formula, symmetry, method, result
RbNa2SbO4, I-42m, r²SCAN shifted to the HSE06 gap, n(E ⊥ c) at 589 nm 1.69; refractive index at 589 nm for light polarized along c 1.70
skutterudite Co2Ge3Se3, -, r²SCAN shifted to the HSE06 gap, n(E ⊥ c) at 589 nm 5.06; refractive index at 589 nm for light polarized along c 5.08
FeGeOS, Pca2_1, r²SCAN shifted to the HSE06 gap, refractive index along the a axis at 589 nm 2.84; refractive index n along [010] at λ = 589 nm 2.68; refractive index at 589 nm for light polarized along c 3.04
K3LiNp2S6, C2/m, r²SCAN+rVV10 shifted to the HSE06 gap, refractive index along c* at a wavelength of 589 nm 2.14; refractive index at 589 nm in a direction 32° from the a axis 2.34; refractive index at 589 nm for light polarized at 32° to b 2.40
Na2AgBr3, Immm, r²SCAN+rVV10 shifted to the HSE06 gap, refractive index along the a axis at 589 nm 1.88; refractive index n along [010] at λ = 589 nm 1.91; refractive index at 589 nm for light polarized along c 1.87
CsBi2CuS4, Cmc2_1, r²SCAN+rVV10 shifted to the HSE06 gap, refractive index along the a axis at 589 nm 3.73; refractive index n along [010] at λ = 589 nm 3.76; refractive index at 589 nm for light polarized along c 4.55
BaPa(PO4)2, C2/c, r²SCAN shifted to the HSE06 gap, "refractive index (589 nm, nearly ⊥ bc plane) 1.74; refractive index (589 nm, 9° from c) 1.76; refractive index n along [010] at λ = 589 nm 1.77"
NdSmBr5, P2_1/m, r²SCAN+rVV10 shifted to the HSE06 gap, "refractive index (589 nm, nearly ⊥ bc plane) 1.92; refractive index n along [010] at λ = 589 nm 2.33; refractive index (589 nm, 6° from c) 2.21"
Tl2CaNpS4, P2/m, r²SCAN+rVV10 shifted to the HSE06 gap, "refractive index at 589 nm in a direction 38° from the a axis 2.73; refractive index n along [010] at λ = 589 nm 2.86; refractive index (589 nm, 21° from c) 2.91"
NaSrI2Br, P2_1/m, r²SCAN+rVV10 shifted to the HSE06 gap, "refractive index at 589 nm in a direction 33° from the a axis 1.84; refractive index n along [010] at λ = 589 nm 1.85; refractive index (589 nm, 30° from c) 1.86"
Cs2IrCl4F2, C2/m, r²SCAN+rVV10 shifted to the HSE06 gap, "refractive index at 589 nm in a direction 22° from the a axis 1.65; refractive index at 589 nm for light polarized at 17° to b 1.81; refractive index (589 nm, 11° from c) 1.89"
C5H8O3, C2/c, r²SCAN+rVV10 shifted to the HSE06 gap, "refractive index (589 nm, 35° from c) 1.51; refractive index at 589 nm in a direction 46° from the a axis 1.57; refractive index n along [010] at λ = 589 nm 1.65"
Rb3Sr2PaTe6, C2/m, r²SCAN+rVV10 shifted to the HSE06 gap, refractive index along c* at a wavelength of 589 nm 2.46; refractive index n along [010] at λ = 589 nm 2.60; refractive index along the a axis at 589 nm 2.60
AgBiSeS, P6_3mc, r²SCAN+rVV10 shifted to the HSE06 gap, n(E ⊥ c) at 589 nm 4.97; refractive index at 589 nm for light polarized along c 4.19
Cs2Na2P2S6, C2/m, r²SCAN+rVV10 shifted to the HSE06 gap, 589 nm index of refraction with vibration direction nearly normal to (001) 1.93; refractive index at 589 nm in a direction 10° from the a axis 2.00; refractive index n along [010] at λ = 589 nm 2.04
Sr3Cr2O8, P-1, r²SCAN+U shifted to the HSE06 gap, "refractive index (589 nm, 44° from c) 2.15; refractive index at 589 nm in a direction 29° from the a axis 2.20; refractive index at 589 nm for light polarized at 19° to b 2.24"